Computed values

formula; space group; system; functional; remark; result
Lu3BC3; Cmcm; -; r2SCAN with spin–orbit coupling; The undoped crystal's own electrons and holes change the coefficient by 10 μV/K or more up to 10²¹ per cm³ at 300 K, up to 10²¹ at 600 K and up to 10²¹ at 900 K, and the second set's often at heavier doping and lower temperature too. Those values, of which some even have their sign reversed, hang on the overlap, and on giving electrons and holes the same relaxation time. r2SCAN can close a real gap; "intrinsic electron or hole concentration at 300 K 8.2e+20 per cm³; intrinsic electron or hole concentration at 600 K 8.5e+20 per cm³; intrinsic electron or hole concentration at 900 K 9.1e+20 per cm³"
intermetallic SrCaPtZn; Amm2; -; DFT (r2SCAN); -; formation energy -0.7 eV/atom
LaPt2B (lanthanum platinum boride); P6222; -; DFT (r2SCAN); -; "plasma frequency 2.7 eV; RMS Fermi speed 0.44 ×10⁶ m/s; total DOS at the Fermi level (both spins) 0.26 per eV per atom; λ 0.31; λ_tr 0.32; energy below which phonons contribute 50% of the transport coupling constant λ_tr 9.8 meV"
BaTb2ZnO5 (barium terbium zinc oxide); Pnma; temp. 600 K; DFT (r2SCAN); -; "median heat-carrier MFP 18 nm; κ-weighted median phonon speed 2.6 km s⁻¹; median phonon lifetime (heat-carrying modes) 6.4 ps"
PdZr3S6 (palladium zirconium sulfide); R-3; -; DFT (r2SCAN); -; "Re ε_r at 633 nm wavelength 3.9; imaginary part of the dielectric constant at a wavelength of 633 nm 6.4"
Ni5Pt3; P4/mmm; -; DFT (r2SCAN); -; "N_3d(E_F) of Ni in states/(eV·Ni atom) 1.27; N_5d(E_F) of Pt in states/(eV·Pt atom) 0.55"
Rb2PtTe2 (rubidium platinum telluride); Immm; -; r2SCAN+rVV10 shifted to the HSE06 gap; -; "real part of the refractive index for E ∥ a at 589 nm 3.42; index of refraction along b at a wavelength of 589 nm 2.87; refractive index n in the crystallographic c direction at λ = 589 nm 2.19"
Ti6AuAs2 (titanium gold arsenide); P-62m; (10-10) facet, thickness t = 6.1 Å; PET-MAD-S 1.6 (machine-learned potential); -; surface energy σ 1.9 J m⁻²
intermetallic Ir5CuAl4; P4/mmm; -1% equibiaxial strain in (001); MACE-MPA-0 (machine-learned potential); -; "strain energy per atom 2.943 meV atom⁻¹; mean in-plane normal stress in the tension-positive convention -3.455 GPa"
m-hafnium oxide; -; Sn–Ca defect pair (SnHf–CaHf); PBE0; some electrons of Ca_Hf–Sn_Hf(-4) may be the host's own; binding energy E_b for Ca_Hf²⁻ + Sn_Hf²⁻ → (Ca_Hf-Sn_Hf)⁴⁻ (positive if bound) -0.65 eV
Co3Ir2Pt; P3m1; -; DFT (r2SCAN); -; volume 13 Å³/atom
Sr2MnAs2; Ibam; -; r2SCAN+rVV10; -; "elastic modulus c44 25.0 GPa; elastic modulus c55 35.1 GPa; elastic modulus c66 25.8 GPa"
Nb5C2 (niobium carbide); C2/c; -; derived from r2SCAN and from the RPA on formation and cohesion (on r2SCAN's orbitals); -; absolute difference between the RPA and DFT formation energies 0.013 eV/atom
NbW4AlN6 (niobium tungsten aluminum nitride); P3m1; -; DFT (PBEsol); -; formation energy -0.5 eV/atom
ZnInRhO4 (zinc indium rhodium oxide); Imma; -; DFT (r2SCAN); -; "avg. Bader vol. (Zn) 11.5 Å3; avg. Bader vol. (In) 11.1 Å3; avg. Bader vol. (Rh) 11.9 Å3; avg. Bader vol. (O) 12.1 Å3"
LiBaAuS2; P2/c; -; hybrid DFT (HSE06); -; "calculated minimum vertical gap between the valence and conduction bands 3.10 eV; calculated band gap including spin-orbit coupling 2.50 eV; calculated minimum direct band gap with spin-orbit coupling 2.98 eV"